## Co4ZrTaSi4 [Cmmm]
DFT-r2SCAN results
maximum first-shell Ta–neighbour separation r_max: 3.015 Å